Computed values

Crystal; Space group; Case; Functional; Computed surface bandgap Eg [eV]
pyrite-type platinum diphosphide(110); Pa-3; terminated by P over Pt2P2; DFT (r2SCAN); 0.17
LiInP2O7 (lithium indium diphosphate); P21; (100) surface, terminated by O over O; DFT (r2SCAN); 3.92
Bi2TiO5; Pnma; (101) surface, ending in O over Ti and 2 O; DFT (r2SCAN); 2.30
Ce2O2Te (cerium oxytelluride); I4/mmm; (001) surface, terminated by half a layer of Te over Ce; DFT (r2SCAN); 0.28
Ba4In6O13; Iba2; (130) surface, ending in O over InO, O and Ba; DFT (r2SCAN); 0.63
kesterite Ag2Se4SiZn(110); -; terminated by half a layer of AgZn over Se; DFT (r2SCAN); 1.40
monoclinic strontium chromate(010); -; terminated by half a layer of O over O, SrCrO, O, O, SrCrO, O, 2 O and O; DFT (r2SCAN); 3.12
Na2O8P2V(110); P21/c; terminated by O over O and O; r2SCAN+U; 1.17
LaP2 (lanthanum diphosphide); Cc; (010) surface, terminated by P over La; DFT (r2SCAN); 0.00
Hf7O16Ti(111); P-1; terminated by 4 O over 4 O and 4 O; DFT (r2SCAN); 2.84
scheelite-type barium molybdate(101); I41/a; terminated by Ba over O; DFT (r2SCAN); 4.51
Y6ZrO12; R-3; (21-31) surface, ending in 3 O over O; DFT (r2SCAN); 0.39
Cu2MgSe4Si(001); I-42m; terminated by half a layer of Cu over 2 Se; DFT (r2SCAN); 1.24